Calculated properties

| Compound | Symmetry | Method | Cell volume V [Å³] | Number of formula units Z | Volume per atom [Å³] |
|---|---|---|---|---|---|
| zinc-blende boron phosphide | F-43m, #216 | SevenNet-0 (machine-learned potential) | 93.09 | 4 | 11.64 |